DFT results

Within r²SCAN, Al₂Pt₃Ti (space group Pmmm, No. 47) is found to have a d ln μ/d ln V of the magnetic moment μ of 6.18 and a bulk modulus of 202 GPa.